Crystal & Symmetry & Case & Theory & Result \\
\hline
C$_8$H$_6$N$_4$O$_8$ & P2$_1$/c & - & r²SCAN+rVV10 shifted to the HSE06 gap & direct absorption edge (α = 1 μm⁻¹) 4.86 eV; calculated offset of the absorption onset above the band gap 0.02 eV; direct absorption edge (α = 10 μm⁻¹) 4.94 eV; coefficient of direct absorption for 589 nm light 0.00 per μm; photovoltaic efficiency limit of a 0.5 μm film from direct optical transitions 0.0 % \\
PbFe(SeO$_4$)$_2$ & C2/m & - & r²SCAN+U & electron density-of-states effective mass 0.63 m0; effective density of states in the conduction band at room temperature 1.2e+19 cm⁻³; energy distance to the next-lowest conduction band with the same spin orientation 0.52 eV; valence-band hole effective mass 18 m0; hole density-of-states effective mass 15 m0; N$_v$ at room temperature 1.5e+21 cm⁻³ \\
CuRhVS$_4$ & Imma & - & r2SCAN meta-GGA & site-resolved magnetic moment (Cu) -0.13 Bohr magnetons; site-resolved magnetic moment (Rh) 0.04 Bohr magnetons; site-resolved magnetic moment (V) 1.39 Bohr magnetons \\
Hf$_4$O$_5$N$_2$ & I4cm & - & r2SCAN meta-GGA & B$_0$ 242 GPa \\
Gd3YO6 & R-3 & - & HSE06 hybrid DFT & calculated direct band gap 5.52 eV \\
Mo5Mn5Si6 & Amm2 & - & r2SCAN meta-GGA & ⟨q$_{Bader}$⟩(Mo) 0.31 e; ⟨q$_{Bader}$⟩(Mn) 0.37 e; ⟨q$_{Bader}$⟩(Si) -0.56 e \\
trigonal Fr2UCl6 & P-3m1 & - & HSE06 hybrid DFT & calculated direct band gap 3.28 eV \\
MoIr & P4/mmm & - & r²SCAN-L & average DOS within approximately ±0.2 eV of the Fermi level 0.520 states/eV per atom; average v$_F$ 7.270 10⁵ m/s \\
RhNbO4 & P2/c & (001) surface, 7.7 Å film & r2SCAN meta-GGA & conduction band minimum below the vacuum level 5.63 eV \\
Ba$_2$PdGe$_2$ & C2/m & - & r2SCAN meta-GGA & mean imaginary part of the interband dielectric function from 800 to 2500 nm 20 \\
MoRu & Cmmm & - & r2SCAN meta-GGA & EFG tensor eigenvalue V$_{zz}$ for Mo 2.42 ×10²¹ V/m²; EFG asymmetry parameter η at the Mo site 0.97; magnitude of e²qQ/h at the Mo site 1.29 MHz; Mo NQR frequency ν$_{NQR}$ (highest line) 0.341 MHz; EFG tensor eigenvalue V$_{zz}$ for Ru 3.10 ×10²¹ V/m²; EFG asymmetry parameter η at the Ru site 0.49 \\
monoclinic NaCo2(SeO4)2(OH)·H2O & Cm & - & r²SCAN+U & AFM ordering temperature (T$_N$) 5.6 K; molecular-field ordering temperature 11 K; asymptotic Curie temperature -13 K; magnon band width 1.9 meV; spin-wave velocity v$_{sw}$ (maximum) 0.85 km s⁻¹; slowest magnon speed 0.24 km s⁻¹ \\
Mg$_2$PtCu & I$\bar{4}$m2 & - & r2SCAN meta-GGA & R(450 nm) 48 %; R(550 nm) 56 %; R(633 nm) 69 %; R(650 nm) 72 % \\
elpasolite Cs$_2$NaYBr$_6$ & Fm$\bar{3}$m & - & r²SCAN+rVV10 & pressure derivative of the band gap -17.4 meV/GPa; calculated V(dE_g/dV) 0.36 eV; calculated direct band gap deformation potential ∂E$_g$,dir/∂ln V 0.36 eV; bulk modulus (K) 20.8 GPa \\
Zr2Ti2C3 & C2/m & - & r2SCAN meta-GGA & B$_0$ 186 GPa \\
PrZnSbO & P4/nmm & 300 K & r2SCAN meta-GGA & median velocity of phonons carrying heat along the worst-conducting direction 1.4 km s⁻¹; median τ of heat-carrying phonons along the direction of lowest κ 29 ps \\